r2SCAN with HSE06 band edges predicts that Y₃Si₅ deposited on CdTe(110) (remark: this method failed a lab check: a barrier's change between two contacts on one III–V crystal; this method failed a lab check: a barrier's change between two nitrides or other such compounds on Si or Ge) has a Schottky barrier height for electrons of 0.14 eV and a Schottky barrier height for holes of 1.10 eV.